{"compound": "MgCdHgS3", "space_group": "P3m1", "method": "PET-OMAD-S (machine-learned potential)", "energy of formation [eV per atom]": -0.74}
{"compound": "matlockite-type SrFCl", "space_group": "P4/nmm", "method": "PBE+D3", "hole mass (harmonic mean over directions) [m_e]": 1.489}
{"compound": "RuW2MoC4", "space_group": "Pmm2", "method": "PBE", "energy of formation [eV per atom]": -0.01}
{"compound": "RbLuS2", "space_group": "R-3m", "system": "cell parameters taken from KLuS2", "method": "PBEsol", "mean distance to the nearest neighbour [Å]": 2.788, "mean distance from the Rb site to its 6 nearest neighbours [Å]": 3.160}